When La2Sb (Pnnm) is calculated with PBE, the cell volume (Z = 2) is 236.3 Å³.

We ran PBE on CaCo₂CO (Fmmm, orthorhombic) and found that its cell volume (Z = 8) is 577.8 Å³.

We ran r2SCAN on Y₂S (P4/nmm, tetragonal) and found that its cell volume (6 atoms) is 154.7 Å³ and its volume per atom is 25.79 Å³.

When Na₂Mn₃VO₈ (R3̄m, rhombohedral) is calculated with MACE-MPA-0 (machine-learned potential), the cell volume (hexagonal axes) is 500.8 Å³ and the number of formula units Z is 3.

When magnesium diiodide (P3m1, trigonal) is calculated with r²SCAN+D3(BJ), the cell volume (9 atoms) is 309.7 Å³.

When Sr₂FeP₂ (Ibam, orthorhombic) is calculated with r2SCAN, the cell volume (20 atoms) is 491.6 Å³ and the volume per atom is 24.58 Å³.

When FeCo₂Ir₅ (I4/mmm, tetragonal) is calculated with r2SCAN, the cell volume (Z = 2) is 212.3 Å³ and the volume per atom is 13.27 Å³.

When CuVF7 (C2/m) is calculated with r²SCAN+U, the cell volume (36 atoms) is 486.0 Å³.

We ran r2SCAN on corundum diiridium trioxide and found that its cell volume (hexagonal axes) is 329.7 Å³ and its number of formula units Z is 6.

We ran PET-MAD-S 1.6 (machine-learned potential) on SiGe (R3̄m, rhombohedral) and found that its cell volume (hexagonal axes) is 256.8 Å³, its number of atoms in the cell is 12 and its volume per atom is 21.40 Å³.

When AuScGeO₅ (Cm, monoclinic) is calculated with r2SCAN, the cell volume (16 atoms) is 210.4 Å³ and the volume per atom is 13.15 Å³.

When ZrPtSe₄ (P2/c, monoclinic) is calculated with PBE+D3(BJ), the cell volume (Z = 2) is 270.3 Å³ and the volume per atom is 22.52 Å³.

When NaCl-type indium(II) telluride is calculated with LDA, the cell volume is 229.3 Å³ and the number of formula units Z is 4.

When Cs₂PtIClBr₂ (Pm, monoclinic) is calculated with HSE06, the cell volume (7 atoms) is 308.5 Å³.

We ran PBEsol on TaNbC₂ (R3̄m, rhombohedral) and found that its cell volume (hexagonal axes, 12 atoms) is 131.8 Å³ and its volume per atom is 10.98 Å³.

We ran PBE+U on Ca₃Fe₂Ge₄O₁₄ (P321, trigonal) and found that its cell volume is 292.8 Å³, its number of formula units Z is 1 and its volume per atom is 12.73 Å³.

We ran BEEF-vdW on K₂LaRuO₆ (Fm3̄m, cubic) and found that its cell volume is 637.1 Å³ and its number of formula units Z is 4.

When Cs₂CaSnCl₆ (Fm3̄m, cubic) is calculated with r²SCAN+rVV10, the cell volume (40 atoms) is 1302 Å³.

We ran r2SCAN on GdOs₂Al₂B (P4/mmm, tetragonal) and found that its cell volume (Z = 1) is 96.60 Å³ and its volume per atom is 16.10 Å³.

We ran PBEsol on SbO2 (P42/mnm) and found that its cell volume is 80.97 Å³ and its number of atoms in the cell is 6.

When HfAuGa (P6̄2m, hexagonal) is calculated with PBEsol, the cell volume (Z = 3) is 159.7 Å³ and the volume per atom is 17.74 Å³.

When chalcopyrite lithium aluminum ditelluride is calculated with r2SCAN, the cell volume (16 atoms) is 482.6 Å³.

When CdGaPTe (R3m, rhombohedral) is calculated with PET-OMAD-S (machine-learned potential), the cell volume (hexagonal axes) is 315.1 Å³ and the number of atoms in the cell is 12.

We ran PBEsol on alpha-plumbic oxide and found that its cell volume (12 atoms) is 164.6 Å³.

When ScCoSn (Pnma, orthorhombic) is calculated with r2SCAN, the cell volume is 222.5 Å³, the number of formula units Z is 4 and the volume per atom is 18.54 Å³.

When TlAgMg₂F₆ (Fm3̄m, cubic) is calculated with r2SCAN, the cell volume is 511.2 Å³ and the number of formula units Z is 4.

When Rb2AgPdCl6 (Fm-3m) is calculated with r²SCAN+rVV10, the cell volume is 999.6 Å³ and the number of formula units Z is 4.

When AgCuZnSnTe4 (Aem2) is calculated with r2SCAN, the cell volume is 973.2 Å³, the number of formula units Z is 4 and the volume per atom is 30.41 Å³.

When RbSbH₂Cl₈ (P1̄, triclinic) is calculated with r²SCAN+rVV10, the cell volume is 320.4 Å³ and the number of formula units Z is 1.

We ran PBE on Sc₂AgSn (F4̄3m, cubic) and found that its cell volume is 350.5 Å³, its number of formula units Z is 4 and its volume per atom is 21.91 Å³.

We ran MACE-MPA-0 (machine-learned potential) on PdNiSi (P-62m) and found that its cell volume is 114.5 Å³, its number of atoms in the cell is 9 and its volume per atom is 12.72 Å³.

When LaInMo2O8 (P4/nnc) is calculated with r2SCAN, the cell volume is 385.7 Å³ and the number of formula units Z is 2.